With r²SCAN, calibrated, we obtain for SbSO4F (No. 9) (element: Sb) a δIS(¹²¹Sb) of -7.60 mm/s.